Computed values

compound & symmetry & case & method & result \\
\hline
ZnPtO3 & R-3 & - & vdW-DF-cx & theoretical band gap 1.63 eV \\
B2 ScAl & Pm-3m, cubic & - & DFT (r2SCAN) & rigidity modulus 47 GPa; elastic modulus 118 GPa \\
K$_{3}$AsS$_{4}$ & I-43m, cubic & - & HSEsol & theoretical minimum direct band gap 3.23 eV; theoretical density 2.43 g cm⁻³; E$_{compound}$ − E$_{competing}$ phases 22 meV/atom \\
Zr-Ir-Sn compound ZrIrSn & F-43m, cubic & - & PET-OMAD, Reuss's bound at 300 K (on a structure that the potential relaxed and DFT didn't) & Reuss bulk modulus at 300 K from a machine-learning interatomic potential 137 GPa \\
Zr$_{3}$Si$_{3}$N$_{8}$ & R3, rhombohedral & - & hybrid DFT (HSE06) & theoretical band gap 3.69 eV \\
Rb$_{2}$AgBSe$_{4}$ & P-1, triclinic & - & r2SCAN+rVV10 & theoretical density 4.21 g cm⁻³; cohesive energy 3.41 eV per atom \\
Ca2ZnN2 & I4/mmm & -0.8% biaxial strain in the (001) plane & DFT-PBE & hole eff. mass (directional harmonic avg.) 0.798 m_e; E(ε) − E(0) 1.284 meV/atom; mean biaxial stress (tension positive) -1.342 GPa \\
magnesium zinc selenide MgZnSe$_{2}$ & Pmc2$_{1}$, orthorhombic & - & HSE06@PBE & theoretical band gap 2.72 eV \\